DFT results

Calculations on rhombohedral NaSbTe$_2$ in R3m, No. 160 with hybrid DFT (HSE06) yield a unit-cell volume (hexagonal axes) of 383.9 Å³ and a number of atoms in the cell of 12. With BEEF-vdW, we obtain for orthorhombic EuCdGeSe$_4$ in Ama2, No. 40 a unit-cell volume (28 atoms) of 812.0 Å³ and a volume per atom of 29.00 Å³. With r2SCAN+rVV10, we obtain for monoclinic Sr$_3$Se$_2$S in Cc, No. 9 a unit-cell volume of 946.3 Å³, a number of formula units Z of 4 and a volume per atom of 39.43 Å³. Calculations on BaEuRu2Ir2Ge4 in C222 with DFT (r2SCAN) yield a unit-cell volume of 392.2 Å³, a number of formula units Z of 2 and a volume per atom of 19.61 Å³. Calculations on hexagonal BaO in P6$_3$/mmc, No. 194 with r2SCAN+rVV10 yield a unit-cell volume of 98.20 Å³, a number of atoms in the cell of 4 and a volume per atom of 24.55 Å³. Calculations on trigonal In$_3$GaTe$_4$ in P3m1, No. 156 with PBE+D3(BJ) yield a unit-cell volume of 269.3 Å³, a number of formula units Z of 1 and a volume per atom of 33.66 Å³. With vdW-DF3-opt2, we obtain for orthorhombic SiSO in I2$_1$2$_1$2$_1$, No. 24 a unit-cell volume (Z = 4) of 217.2 Å³. With r2SCAN+rVV10, we obtain for triclinic Ag$_2$PbZrCl$_8$ in P$\bar{1}$, No. 2 a unit-cell volume of 310.6 Å³ and a number of atoms in the cell of 12. Calculations on tetragonal La$_4$TaN$_5$ in I4/m, No. 87 with DFT (r2SCAN) yield a unit-cell volume (Z = 2) of 327.0 Å³. With r2SCAN+rVV10, we obtain for orthorhombic C$_8$H$_3$F$_2$NO in P2$_1$2$_1$2$_1$, No. 19 a unit-cell volume of 635.4 Å³ and a number of formula units Z of 4. With r2SCAN+D3(BJ)-ATM, we obtain for tetragonal LaIn$_2$O$_4$I in P4/mmm, No. 123 a unit-cell volume (Z = 1) of 146.0 Å³. Calculations on SmAlGe in I41md with PET-OMat-S (machine-learned potential) yield a unit-cell volume of 262.7 Å³ and a number of formula units Z of 4. Calculations on monoclinic CuCrO$_2$ in C2/m, No. 12 with DFT (PBEsol) yield a unit-cell volume of 83.97 Å³ and a number of formula units Z of 2. With DFT (r2SCAN), we obtain for tetragonal Pt$_2$PdCu$_3$ in P4/mmm, No. 123 a unit-cell volume (Z = 1) of 80.69 Å³ and a volume per atom of 13.45 Å³. Calculations on cubic NbO in Pm$\bar{3}$m, No. 221 with SevenNet-0 (machine-learned potential) yield a unit-cell volume (6 atoms) of 77.52 Å³. Calculations on tetragonal LiCoNbO$_4$ in P4$_3$22, No. 95 with PET-OMat-S (machine-learned potential) yield a unit-cell volume (Z = 4) of 320.6 Å³ and a volume per atom of 11.45 Å³. With DFT (r2SCAN), we obtain for Hg3ZnSe2Cl4 in Cmc21 a unit-cell volume of 1122 Å³ and a number of formula units Z of 4. With DFT (PBEsol), we obtain for 8H-ZnS a unit-cell volume of 307.8 Å³ and a number of atoms in the cell of 16. With optB86b-vdW, we obtain for tetragonal NiCu$_2$In in P4/mmm, No. 123 a unit-cell volume of 54.18 Å³ and a number of atoms in the cell of 4. With DFT (r2SCAN), we obtain for rhombohedral Sr$_2$NBr in R$\bar{3}$m, No. 166 a unit-cell volume (hexagonal axes) of 294.4 Å³, a number of formula units Z of 3 and a volume per atom of 24.53 Å³. With DFT (r2SCAN), we obtain for hexagonal ordered Mg$_{0.75}$Zn$_{0.25}$ in P6$_3$/mmc, No. 194 a unit-cell volume of 156.1 Å³, a number of atoms in the cell of 8 and a volume per atom of 19.51 Å³. With DFT (PBEsol), we obtain for rhombohedral BiSb in R3m, No. 160 a unit-cell volume (hexagonal axes) of 193.6 Å³ and a number of atoms in the cell of 6. Calculations on Ti3WCu2 in P4/mmm with PET-MAD-S 1.6 (machine-learned potential) yield a unit-cell volume (Z = 1) of 89.09 Å³ and a volume per atom of 14.85 Å³. Calculations on monoclinic ordered Sn$_{0.5}$Ge$_{0.5}$Se$_2$ in P2$_1$/m, No. 11 with r2SCAN+D3(BJ) yield a unit-cell volume of 294.5 Å³ and a number of atoms in the cell of 12. Calculations on orthorhombic Tl$_2$HgBr$_4$ in Pbam, No. 55 with DFT (PBEsol) yield a unit-cell volume (Z = 2) of 457.1 Å³. With DFT (r2SCAN), we obtain for hexagonal LaPd$_2$Au$_3$ in P6/mmm, No. 191 a unit-cell volume of 119.2 Å³ and a number of formula units Z of 1. With DFT (r2SCAN), we obtain for hexagonal CaPd$_3$In$_2$ in P6mm, No. 183 a unit-cell volume of 123.6 Å³, a number of formula units Z of 1 and a volume per atom of 20.60 Å³. With hybrid DFT (HSE06), we obtain for ferroelectric LiNbO3 in R3c a unit-cell volume (hexagonal axes) of 315.2 Å³ and a number of formula units Z of 6. Calculations on trigonal CsZr$_9$Bi$_6$N$_6$ in P31m, No. 157 with DFT (r2SCAN) yield a unit-cell volume of 488.2 Å³ and a number of atoms in the cell of 22. Calculations on orthorhombic B$_5$N$_3$PAs in Imm2, No. 44 with PET-OMat-S (machine-learned potential) yield a unit-cell volume of 167.5 Å³ and a number of atoms in the cell of 20. With DFT (r2SCAN), we obtain for orthorhombic ScMg$_5$ in Cmmm, No. 65 a unit-cell volume of 272.5 Å³ and a number of formula units Z of 2. Calculations on trigonal YBi$_6$Te$_5$ in P$\bar{3}$m1, No. 164 with r2SCAN+D4 yield a unit-cell volume of 419.9 Å³ and a number of formula units Z of 1.